Simulation summary

[PET-OMat-S+D3(BJ) (machine-learned potential)] Mg5Hg2Se3Te4 (R3m): unit cell volume (hexagonal axes) = 1280 Å³, number of atoms in the cell = 42, volume per atom = 30.47 Å³
[GGA-PBEsol] CoPdZr4 (P4/mmm): unit cell volume (6 atoms) = 111.0 Å³
[r²SCAN] IrSr (Cmcm): unit cell volume (8 atoms) = 223.4 Å³
[MACE-MPA-0 (machine-learned potential)] GeLiO5Ta (C2/c): unit cell volume (Z = 4) = 417.0 Å³
[r²SCAN] barium calcium tungstate (Fm-3m): unit cell volume (40 atoms) = 593.6 Å³
[r²SCAN] NbO4Zr (C2/m): unit cell volume = 336.2 Å³, number of atoms in the cell = 24
[r2SCAN+U+rVV10] O2SnTi (R-3m): unit cell volume (hexagonal axes) = 349.4 Å³, number of atoms in the cell = 24
[HSE] O4SeTe (Pnma): unit cell volume (24 atoms) = 397.4 Å³
[r2SCAN+rVV10] AgAlS4Sn (I-4): unit cell volume (14 atoms) = 326.8 Å³
[HSE] In2NiPdZn2Zr2 (P-4m2): unit cell volume (8 atoms) = 137.4 Å³
[DFT-LDA] Ca2SSe (P-6m2): unit cell volume = 112.6 Å³, number of atoms in the cell = 4, volume per atom = 28.16 Å³
[rev-vdW-DF2] PdPt3Se8 (R-3m): unit cell volume (hexagonal axes) = 807.3 Å³, number of atoms in the cell = 36, volume per atom = 22.42 Å³
[GGA-PBEsol] Fe2MnNi5 (C222): unit cell volume (16 atoms) = 173.7 Å³
[r²SCAN] Ti2GaC MAX phase (P63/mmc): unit cell volume (Z = 2) = 108.9 Å³, volume per atom = 13.61 Å³
[GGA-PBEsol] AlCoTa2 (Pmmm): unit cell volume = 59.68 Å³, number of formula units Z = 1
[HSE] CsLaSSe (R3m): unit cell volume (hexagonal axes) = 413.2 Å³, number of formula units Z = 3
[r2SCAN+rVV10] CuMn2InS4 (I-42m): unit cell volume = 334.6 Å³, number of formula units Z = 2
[r2SCAN+rVV10] Br8Cd3Cs2 (C2/m): unit cell volume (Z = 2) = 958.4 Å³
[BEEF-vdW] BiSbTi4O11 (Cm): unit cell volume (Z = 2) = 430.8 Å³
[MACE-MPA-0 (machine-learned potential)] Al2BiIn2P3 (Pm): unit cell volume (Z = 1) = 207.6 Å³
[r2SCAN+D3(BJ)] AlAsBN (Amm2): unit cell volume (Z = 2) = 128.5 Å³
[r²SCAN] BrCs4N9 (P4_2/mmc): unit cell volume (Z = 2) = 680.1 Å³
[PET-OMAD-S (machine-learned potential)] Al2InNP2 (I-4m2): unit cell volume = 212.7 Å³, number of formula units Z = 2, volume per atom = 17.72 Å³
[PET-OMAD-S (machine-learned potential)] Heusler MgNi2In (Fm-3m): unit cell volume = 227.1 Å³, number of atoms in the cell = 16